We ran r2SCAN+U on NiCr2O7 (Pnma) and found that its cell volume is 648.8 Å³, its number of atoms in the cell is 40 and its volume per atom is 16.22 Å³.

When Ta4CN (P-3) is calculated with PET-MAD-S 1.6 (machine-learned potential), the volume of the unit cell (18 atoms) is 243.7 Å³ and the volume per atom is 13.54 Å³.

When ordered Bi2Se1.5S1.5 (P2/m, #10) is calculated with PBE+D3(BJ), the unit cell volume (10 atoms) is 269.3 Å³.

We ran optPBE-vdW on Sn3Np (Pm-3m, #221) and found that its cell volume (Z = 1) is 103.0 Å³ and its volume per atom is 25.76 Å³.

When Ti3NbCN3 (Pmm2) is calculated with PBEsol, the unit cell volume (Z = 1) is 78.17 Å³ and the volume per atom is 9.771 Å³.

We ran PBEsol on molybdenum sesquisulfide (P2_1/m, #11) and found that its volume of the conventional unit cell (10 atoms) is 159.3 Å³.

When MoHfSnS6 (P3m1, #156) is calculated with rev-vdW-DF2, the cell volume is 186.7 Å³ and the number of atoms in the cell is 9.

We ran SevenNet-0+D3(BJ) (machine-learned potential) on MoWS3Se (Cm, #8) and found that its unit cell volume is 213.8 Å³ and its number of atoms in the cell is 12.

When Zn3Mo (P4/mmm, #123) is calculated with HSEsol+SOC, the unit-cell volume (Z = 1) is 56.86 Å³.

When Bi3Pd2Fe2Zr4Sb (C2, #5) is calculated with r2SCAN, the cell volume (Z = 2) is 502.0 Å³.

When Zr3S2 (R32, #155) is calculated with r2SCAN, the unit cell volume (hexagonal axes) is 303.4 Å³, the number of formula units Z is 3 and the volume per atom is 20.23 Å³.

When molybdenum tetraboride (Immm, #71) is calculated with MACE-MPA-0 (machine-learned potential), the unit-cell volume (10 atoms) is 86.43 Å³.

When ZnCr2Ge (I4/mcm, #140) is calculated with r2SCAN, the volume of the conventional unit cell is 472.3 Å³ and the number of formula units Z is 8.

When Ga3Fe2MnO9 (Cmcm, #63) is calculated with PBE+U, the volume of the conventional unit cell is 653.4 Å³, the number of formula units Z is 4 and the volume per atom is 10.89 Å³.

We ran r2SCAN+U on MoRb3F6 (P2_1/c, #14) and found that its cell volume V is 392.8 Å³ and its number of atoms in the cell is 20.

When Hf2ZrTiO8 (P-42m) is calculated with SevenNet-l3i5 (machine-learned potential), the unit-cell volume is 132.2 Å³ and the number of formula units Z is 1.